Simulation summary

SevenNet-l3i5 (machine-learned potential) predicts that ordered Al0.75Ga0.25N [No. 215] has a unit cell volume (8 atoms) of 87.15 Å³ and a volume per atom of 10.89 Å³.
HSE06 hybrid DFT predicts that Pb4CdS3Te2 [No. 12] has a unit cell volume of 562.2 Å³ and a number of atoms in the cell of 20.
r2SCAN meta-GGA predicts that V2GeC MAX phase has a unit cell volume (Z = 2) of 93.84 Å³.
DFT (PBEsol) gives LaRhAsO [No. 129] a unit cell volume (Z = 2) of 140.6 Å³.